Crystal & Symmetry & Method & Hole mass m$_{h}$ along the layers [m₀] & Hole DOS mass m$_{dh}$ [m₀] & Valence-band effective DOS at 300 K [cm⁻³] & E(VB) − E(VB−1) in the spin channel of the valence-band maximum [eV] & Energy spacing ΔE between the α- and β-spin valence-band tops [eV] \\
\hline
C22H22CoN4O6 & P-1 & r2SCAN+rVV10 & 9.6 & 6.6 & 4.2e+20 & 0.08 & 0.36 \\
Co3CrO8 & C2/m & r2SCAN+U+rVV10 & 1.7 & 5.7 & 3.4e+20 & 0.04 & 0.33 \\
C$_{10}$H$_{10}$Cu$_{3}$N$_{4}$O$_{12}$ & P2$_{1}$/c, No. 14 & r2SCAN+rVV10 & 16 & 7.5 & 5.2e+20 & 0.00 & 0.18 \\
HfMnF$_{6}$ & C2/m, No. 12 & r2SCAN+U+rVV10 & 1.4 & 5.1 & 2.9e+20 & 0.31 & 2.78 \\